Task: estimate the DFT (r2SCAN) result for SrMgAgAu2 in I-4m2, no. 119.
Answer: energy above the ground-state hull 25 meV/atom, E_coh 3.21 eV per atom, DOS(EF) 0.35 per eV per atom, γ_bare 4.15 mJ/(mol K²), mass density 8.88 g cm⁻³ and energy of formation including the spin-orbit interaction -0.568 eV per atom